Computed values

GFN1-xTB (tight binding) predicts that BN (F$\bar{4}$3m, #216) (ε$_{biax}$ = -4.5% in the (001) plane) has an E(ε) − E(0) of 68.76 meV per atom and an average in-plane stress (tensile positive) of -44.40 GPa.

Vashishta (force field) gives cubic InP (F$\bar{4}$3m, #216) (+2.4% strain along the [110] axis, no transverse cell relaxation) an E(ε) − E(0) of 5.097 meV per atom and a uniaxial stress (tension positive) of 2.636 GPa.

GFN1-xTB (tight binding) gives Sn$_{2}$Ge$_{3}$Si$_{3}$ (Cm, #8) (+1% strain along the [100] axis, no transverse cell relaxation) an E(ε) − E(0) of 0.992 meV per atom and a uniaxial stress (tension positive) of 1.212 GPa.

MACE-MPA-0 (machine-learned potential) predicts that NaNO2 (Imm2) (+0.5% biaxial strain in the (010) plane) has an E(ε) − E(0) of 0.092 meV per atom and an average in-plane stress (tensile positive) of 0.205 GPa.

optB88-vdW predicts that SnSi3 (P-4m2) (+1.5% biaxial strain in the (001) plane) has an E(ε) − E(0) of 4.131 meV per atom and an average in-plane stress (tensile positive) of 1.733 GPa.

DFT-LDA predicts that GaBAs$_{2}$ (P$\bar{4}$m2, #115) (ε$_{biax}$ = -1.2% in the (001) plane) has an E(ε) − E(0) of 3.095 meV per atom and an average in-plane stress (tensile positive) of -2.365 GPa.

GFN1-xTB (tight binding) predicts that Pd (Fm-3m) (-2% biaxial strain in the (001) plane) has an E(ε) − E(0) of -0.207 meV per atom and an average in-plane stress (tensile positive) of -0.634 GPa.

LAK gives cubic AlAs (+4.5% strain along the [001] axis, no transverse cell relaxation) an E(ε) − E(0) of 17.03 meV per atom and a uniaxial stress (tension positive) of 5.095 GPa.

DFT (PBEsol) gives Ba$_{2}$CaB$_{2}$O$_{6}$ (C2/m, #12) (ε$_{biax}$ = -1% in the (001) plane) an E(ε) − E(0) of 1.913 meV per atom and an average in-plane stress (tensile positive) of -2.107 GPa.

r2SCAN meta-GGA predicts that hcp Li (-1.5% strain applied along the [0001] axis) (remark: doubtful: the k-mesh, or the interpolation on it, may be too coarse) has an E(ε) − E(0) of 0.750 meV per atom and a uniaxial stress (tension positive) of -0.395 GPa.

PET-MAD-S 1.6 (machine-learned potential) gives B4 ZnO (ε$_{biax}$ = +2.4% in the (0001) plane) an E(ε) − E(0) of 9.157 meV per atom and an average in-plane stress (tensile positive) of 5.068 GPa.

DFT (PBE) gives In$_{5}$PSb$_{4}$ (R3m, #160) (-2.25% strain applied along the [0001] axis) an E(ε) − E(0) of 3.714 meV per atom and a uniaxial stress (tension positive) of -1.501 GPa.